formula	space group	functional	remark	result
a-W0.59Cu0.41	-	r2SCAN	a learned potential made the glass	material density 15.4 g cm⁻³
Ta5V3	P4/mmm	r2SCAN	-	D_calc 13.42 g cm⁻³; mean nearest-neighbour distance 2.732 Å; unit-cell edge length a 3.187 Å; length of lattice vector c 12.88 Å; mean V-site bond distance (CN = 8) 2.737 Å